Computed values

Crystal; Space group; Case; measured; Method; Remark; Result
Be6NiZn(11-20) surface; No. 166; 3.7 Å film; -; HSE; -; density of states within about 0.2 eV of the Fermi energy 0.291 states/eV per atom
Fe3Co4Ge2; No. 164; -; -; r²SCAN; -; density of states at the Fermi level 0.53 per eV per atom
α-B2O3; P3121; -3% uniaxial strain along [0001]; -; HSE06@PBE; -; computed minimum direct band gap 8.828 eV
Y3Ag4Sn4; No. 71; -; -; r²SCAN; -; density 7.63 g/cm³
BaCa2Zn4; Immm; -; -; r²SCAN; -; "ε2 at 3 eV excluding the intraband (Drude) term 3.2; ε2 at 5 eV excluding the intraband (Drude) term 4.1"
Mg2LaBiO6; No. 148; -; -; HSE; -; "density 6.009 g/cm³; nearest-neighbor distance averaged over all atoms 2.080 Å; unit-cell edge length a 5.625 Å; unit-cell parameter c 14.90 Å; average nearest-neighbor distance at the 6-coordinate Mg site 2.175 Å"
Cs2RbInP2; No. 72; oxygen atom occupying a phosphorus lattice site, in the growth that favours it most; -; r2SCAN+rVV10 with HSE06 band edges; further charges may be stable; "formation energy in the +1 charge state with the Fermi level at the valence band maximum 0.79 eV; formation energy in the -1 charge state with the Fermi level at the valence band maximum 3.56 eV; formation energy in the -2 charge state with the Fermi level at the valence band maximum 5.76 eV"
Cs2Na3H5; C2/m; -; -; r2SCAN with spin–orbit coupling; -; "magnitude of the valence-band spin splitting 0.00 meV; VB spin-splitting coefficient α 0.00 eV Å; magnitude of the conduction-band spin splitting 0.00 meV; spin-splitting strength α in the conduction band 0.00 eV Å"
corundum-type In2O3; R-3c; (11-20) surface, 8.3 Å film; In2O3 (Ia-3): surface ionisation energy 8.15 eV; GGA-PBEsol; -; surface ionization potential (IP) 6.65 eV
Rb3ScPu2Te6; No. 12; -; -; r2SCAN+rVV10 shifted to the HSE06 gap; -; "refractive index approximately perpendicular to (001) at a wavelength of 589 nm 2.40; real part of the refractive index for E ∥ b at 589 nm 2.78; index of refraction at 4° to the a-axis for a wavelength of 589 nm 2.80"
Ba2TiVS6; P-3m1; -; -; r2SCAN shifted to the HSE06 gap; -; "computed optical absorption onset relative to Eg 0.13 eV; direct optical absorption onset E_onset at 10 μm⁻¹ 1.53 eV; 589 nm absorption coefficient due to k-conserving transitions 26 per μm; ideal solar cell efficiency for a 0.5 μm thick absorber with direct absorption only 28.2 %"
ordered In0.4Ga0.6As; No. 44; -; -; GFN1-xTB (tight binding); -; "Hill-averaged shear modulus GH 24.08 GPa; E_VRH 63.66 GPa; Poisson's ratio νH in the Hill approximation 0.322; calculated Vickers hardness (empirical relation) 3.636 GPa; longitudinal wave velocity of the polycrystalline aggregate 4.085 km/s; polycrystalline transverse sound velocity 2.094 km/s"